Simulation summary

compound, space group, functional, result
La₅Si₅I₃, C2/m, r2SCAN+rVV10, unit-cell volume (Z = 4) 1518 Å³
hexagonal nickel monoselenide, P6₃/mmc, r2SCAN+rVV10, unit-cell volume (4 atoms) 63.64 Å³
In₄Pt₂Ni, R3̄m, r²SCAN, unit cell volume (hexagonal axes) 426.5 Å³; number of atoms in the cell 21
AuPtTi, I4mm, MACE-MPA-0 (machine-learned potential), unit cell volume (6 atoms) 99.17 Å³; volume per atom 16.53 Å³
L12 FePt3, Pm-3m, r²SCAN, cell volume (Z = 1) 58.60 Å³
trigonal tellurium, P3₁21, LDA, volume of the conventional unit cell (3 atoms) 94.36 Å³; volume per atom 31.45 Å³
RuHf₆TeSe, P6̄, r²SCAN, unit cell volume (9 atoms) 180.5 Å³
AgYS₂O₈, Amm2, LDA, cell volume (24 atoms) 287.6 Å³
LiCu5I6, P3m1, r2SCAN+rVV10, unit cell volume (12 atoms) 321.5 Å³
gamma-copper monoiodide, F4̄3m, optB88-vdW, cell volume V 223.8 Å³; number of atoms in the cell 8
Ca4MgTe3S2, Imm2, optB88-vdW, unit cell volume 554.9 Å³; number of atoms in the cell 20
Ir₃V, I4/mmm, GGA-PBE, volume of the conventional unit cell 225.8 Å³; number of atoms in the cell 16
K₂FCl, P4/mmm, GGA-PBEsol, cell volume (4 atoms) 102.4 Å³; volume per atom 25.61 Å³
CsHS (cesium bisulfide), P2₁/m, optB88-vdW, unit cell volume (Z = 2) 175.9 Å³
NbTaN, Cm, GGA-PBE, unit-cell volume (18 atoms) 244.0 Å³
In₅CuSe₈, F4̄3m, r²SCAN, unit cell volume 1430 Å³; number of formula units Z 4